Ni(001) on top of Ga₂O₃(0001) (corundum type)
functional: r2SCAN+rVV10
remark: this method failed a lab check: a work of adhesion's change between two substrates
reversible work per unit area to separate the interface into two free surfaces: 1.88 J m-2
work of adhesion (lesser of the work of separation and twice the metal surface energy): 1.88 J m-2
angle of contact: 111 degrees